First-principles data

With r2SCAN meta-GGA, we obtain for W2CrTeO12 in P1, no. 1 an average volume of chromium atoms by Bader partitioning of 6.2 Å3, an average volume of tungsten atoms by Bader partitioning of 9.0 Å3, an average volume of tellurium atoms by Bader partitioning of 8.1 Å3 and an average volume of oxygen atoms by Bader partitioning of 13.5 Å3.